LiPb$_2$Se$_6$ (lithium lead selenide) (space group No. 140), (001) surface / r2SCAN+rVV10 / surface energy 0.35 J/m2
Ir$_5$Zn$_2$B$_2$As (space group No. 127) / r²SCAN / volume 12.8 Å³/atom
CsKFe$_4$O$_7$ (cesium potassium iron oxide) (space group No. 216) / r2SCAN+U / volume 15.4 Å³/atom
BaHf(BO$_3$)$_2$ (space group No. 148) / r²SCAN / rise of pressure for each kelvin at fixed volume and 300 K by r2SCAN 1.14 MPa/K / absolute value of the change of pressure for each kelvin at fixed volume and 300 K by r2SCAN 1.14 MPa/K
NiAuAl$_4$ intermetallic (space group No. 141) / r²SCAN / formation energy -0.47 eV/atom
RbBr$_3$ (rubidium tribromide) (space group No. 180) / r²SCAN / volume 38.8 Å³/atom
Cs2RhH5 (space group Cmcm) / r²SCAN / density 3.38 g/cm³ / cohesive energy 2.56 eV/atom
ScZrBeAl3 (space group R-3m) / r²SCAN / formation energy -0.47 eV/atom
ThSnSe (thorium tin selenide) (space group No. 129) / PBEsol with the coupling to phonons / Sommerfeld coefficient γ 2.95 mJ/(mol K²)
Hf$_2$Au intermetallic (space group No. 139), biaxially strained by +2.4% in the (001) plane / GGA-PBEsol / resistivity times mean free path, ρλ (in the basal plane) 18.80 10⁻¹⁶ Ω m² / resistivity times mean free path, ρλ (along c) 24.44 10⁻¹⁶ Ω m² / energy relative to the unstrained cell 9.834 meV/atom / mean in-plane stress, positive in tension 3.138 GPa
Ca$_3$InSb$_3$ (calcium indium antimonide) (space group No. 62) / r²SCAN / density 4.59 g/cm³ / energy above competing phases -4 meV/atom / cohesive energy 3.33 eV/atom
LiMgP (lithium magnesium phosphide) (space group No. 62) / r2SCANh / formation energy -0.91 eV/atom